First-principles data

Sr3MgTa2O9 (space group P-3m1) by HSE06 → computed E$_{gap}$ 4.87 eV
wurtzite Si$_{0.5}$Ge$_{0.5}$ (space group #186), under an applied pressure of 2 GPa by r²SCAN → lowest Γ-point phonon frequency excluding acoustic modes (imaginary reported as negative) 74.91 cm⁻¹
monoclinic Ca$_{2}$Ni$_{2}$GaSn$_{3}$ (space group #8), under an applied pressure of 0.5 GPa by vdW-DF-cx → N(E) within ~0.2 eV of E$_{F}$ 0.377 states/eV per atom
C14H14N12O6Zn (space group P-1) by r2SCAN+rVV10 shifted to the HSE06 gap → long-wavelength refractive index 1.76, electronic part of the relative permittivity (ε$_{el}$) 3.08, real part of the complex refractive index at 589 nm 1.80, optical anisotropy Δn in the long-wavelength limit 0.425, double refraction for 589 nm light 0.479, Abbe number V$_{d}$ 25
cubic ordered GaAs$_{0.25}$P$_{0.75}$ (space group #215), H$_\text{i}$, defect formation energy minimized over growth conditions by r2SCAN with HSE06 band edges → E$_{form}$ at the VBM (q = +1) 1.19 eV, E$_{form}$ at the VBM (q = 0) 2.92 eV, E$_{form}$ at the VBM (q = -1) 3.41 eV
monoclinic InGaO$_{3}$ (space group #12) by r²SCAN → ρ$_{calc}$ 6.26 g/cm^3, ΔE vs. competing phases -1 meV atom⁻¹, cohesive energy 4.72 eV atom⁻¹
tetragonal SnAsO$_{4}$ (space group #119) by r²SCAN → volume 12.8 A^3/atom
tetragonal AgPb$_{4}$O$_{4}$Cl (space group #85) by HSE06 → computed E$_{gap}$ 3.02 eV
gamma-BiB3O6 (space group P21/c), Si on B's site, site 4e at 0.32 0.66 0.79, in the growth that favours it most by r2SCAN with HSE06 band edges → ΔH$_{f}$ (E$_{F}$ = E$_{VBM}$ + E$_{g}$/2) 0.69 eV
monoclinic RbAg$_{2}$AuS$_{2}$ (space group #12) by MVS → m$_{h}$* (harmonic average over directions) 0.597 m0
tetragonal Ta$_{3}$TiC$_{4}$ (space group #139) by PET-OMAD-S (machine-learned potential) → formation energy from the elements -0.80 eV atom⁻¹
triclinic Ag$_{2}$AlTeSe$_{4}$ (space group #1) by r2SCAN+rVV10 → elastic constant C$_{24}$ 1.6 GPa, elastic constant C$_{25}$ 7.2 GPa, elastic constant C$_{26}$ 5.8 GPa, elastic constant C$_{34}$ 1.8 GPa, elastic constant C$_{35}$ 0.8 GPa, elastic constant C$_{36}$ 0.5 GPa